When electrons in the conduction band of monoclinic molybdenum(IV) telluride is calculated with r2SCAN+SOC (remark: The undoped crystal's own electrons and holes change the coefficient by 10 μV/K or more up to 10²⁰ per cm³ at 300 K, up to 10²¹ at 600 K and up to 10²¹ at 900 K, and the second set's often at heavier doping and lower temperature too. Those values hang on the overlap, and on giving electrons and holes the same relaxation time. r2SCAN can close a real gap. HSE06 gives these bands no gap), the thermopower S with 1e+18 carriers/cm³ at 300 K is -17 μV K⁻¹, the thermopower S with 1e+19 carriers/cm³ at 300 K is -19 μV K⁻¹, the thermopower S with 1e+20 carriers/cm³ at 300 K is -34 μV K⁻¹ and the thermopower S with 1e+21 carriers/cm³ at 300 K is -40 μV K⁻¹.

We ran HSE06+SOC on electrons in Ni2In-type CaF2 (P63/mmc) and found that its thermopower S with 1e+18 carriers/cm³ at 300 K is -431 μV K⁻¹, its thermopower S with 1e+19 carriers/cm³ at 300 K is -238 μV K⁻¹ and its thermopower S with 1e+20 carriers/cm³ at 300 K is -84 μV K⁻¹.

When holes in ScHCl (R-3m) is calculated with HSE06+SOC, the thermopower S with 1e+18 carriers/cm³ at 300 K is -29 μV K⁻¹, the thermopower S with 1e+19 carriers/cm³ at 300 K is -29 μV K⁻¹, the thermopower S with 1e+20 carriers/cm³ at 300 K is -27 μV K⁻¹ and the thermopower S with 1e+21 carriers/cm³ at 300 K is 11 μV K⁻¹.

When electrons in the conduction band of Bi2ZnPdO6 (R3) is calculated with r2SCAN+SOC (remark: The undoped crystal's own electrons and holes change the coefficient by 10 μV/K or more up to 10¹⁹ per cm³ at 900 K, and the second set's often at heavier doping and lower temperature too. Those values hang on the gap, and on giving electrons and holes the same relaxation time. r2SCAN usually makes a gap too narrow. HSE06 gives these bands a gap of 1.74 eV), the thermopower S with 1e+18 carriers/cm³ at 300 K is -542 μV K⁻¹, the thermopower S with 1e+19 carriers/cm³ at 300 K is -345 μV K⁻¹, the thermopower S with 1e+20 carriers/cm³ at 300 K is -160 μV K⁻¹ and the thermopower S with 1e+21 carriers/cm³ at 300 K is -44 μV K⁻¹.

We ran HSE06+SOC on holes in the valence band of YAuO2 (R-3m) and found that its thermopower S with 1e+18 carriers/cm³ at 300 K is 735 μV K⁻¹, its thermopower S with 1e+19 carriers/cm³ at 300 K is 537 μV K⁻¹, its thermopower S with 1e+20 carriers/cm³ at 300 K is 342 μV K⁻¹ and its thermopower S with 1e+21 carriers/cm³ at 300 K is 164 μV K⁻¹.

We ran r2SCAN+SOC on holes in the valence band of PuBr3-type dysprosium trichloride and found that its thermopower S with 1e+18 carriers/cm³ at 300 K is 575 μV K⁻¹, its thermopower S with 1e+19 carriers/cm³ at 300 K is 378 μV K⁻¹, its thermopower S with 1e+20 carriers/cm³ at 300 K is 190 μV K⁻¹ and its thermopower S with 1e+21 carriers/cm³ at 300 K is 61 μV K⁻¹.

We ran HSE06+SOC on electrons in Al4(P2S6)3 (C2) and found that its thermopower S with 1e+18 carriers/cm³ at 300 K is -551 μV K⁻¹, its thermopower S with 1e+19 carriers/cm³ at 300 K is -355 μV K⁻¹, its thermopower S with 1e+20 carriers/cm³ at 300 K is -174 μV K⁻¹ and its thermopower S with 1e+21 carriers/cm³ at 300 K is -49 μV K⁻¹.

When electrons in the conduction band of HgCd2Te3 (Cmc21) is calculated with HSE06+SOC, the thermopower S with 1e+18 carriers/cm³ at 300 K is -164 μV K⁻¹ and the thermopower S with 1e+19 carriers/cm³ at 300 K is -51 μV K⁻¹.

We ran HSE06 on electrons in the conduction band of RbSmSe2 (R-3m) and found that its thermopower S with 1e+18 carriers/cm³ at 300 K is -526 μV K⁻¹, its thermopower S with 1e+19 carriers/cm³ at 300 K is -329 μV K⁻¹, its thermopower S with 1e+20 carriers/cm³ at 300 K is -149 μV K⁻¹ and its thermopower S with 1e+21 carriers/cm³ at 300 K is -41 μV K⁻¹.

When electrons in the conduction band of Ba4Bi3SbO12 (C2/m) is calculated with r2SCAN+SOC (remark: The undoped crystal's own electrons and holes change the coefficient by 10 μV/K or more up to 10¹⁸ per cm³ at 900 K, and the second set's often at heavier doping and lower temperature too. Those values hang on the gap, and on giving electrons and holes the same relaxation time. r2SCAN usually makes a gap too narrow. HSE06 gives these bands a gap of 1.33 eV), the thermopower S with 1e+18 carriers/cm³ at 300 K is -418 μV K⁻¹, the thermopower S with 1e+19 carriers/cm³ at 300 K is -232 μV K⁻¹, the thermopower S with 1e+20 carriers/cm³ at 300 K is -117 μV K⁻¹ and the thermopower S with 1e+21 carriers/cm³ at 300 K is -38 μV K⁻¹.

When electrons in PrCoAl4 (Pmma) is calculated with r2SCAN+SOC (remark: The undoped crystal's own electrons and holes change the coefficient by 10 μV/K or more up to 10²¹ per cm³ at 300 K, up to 10²¹ at 600 K and up to 10²¹ at 900 K, and the second set's often at heavier doping and lower temperature too. Those values hang on the overlap, and on giving electrons and holes the same relaxation time. In the DFT code and without spin-orbit coupling, HSE06 gives these bands no gap), the thermopower S with 1e+18 carriers/cm³ at 300 K is -8 μV K⁻¹, the thermopower S with 1e+19 carriers/cm³ at 300 K is -8 μV K⁻¹, the thermopower S with 1e+20 carriers/cm³ at 300 K is -10 μV K⁻¹ and the thermopower S with 1e+21 carriers/cm³ at 300 K is -19 μV K⁻¹.

We ran r2SCAN+SOC on holes in the valence band of AgCu2SbSe4 (I-42m) (remark: The undoped crystal's own electrons and holes change the coefficient by 10 μV/K or more up to 10²⁰ per cm³ at 300 K, up to 10²⁰ at 600 K and up to 10²¹ at 900 K, and the second set's often at heavier doping and lower temperature too. Those values, of which some even have their sign reversed, hang on the overlap, and on giving electrons and holes the same relaxation time. r2SCAN can close a real gap) and found that its thermopower S with 1e+18 carriers/cm³ at 300 K is -5 μV K⁻¹, its thermopower S with 1e+19 carriers/cm³ at 300 K is 8 μV K⁻¹, its thermopower S with 1e+20 carriers/cm³ at 300 K is 92 μV K⁻¹ and its thermopower S with 1e+21 carriers/cm³ at 300 K is 57 μV K⁻¹.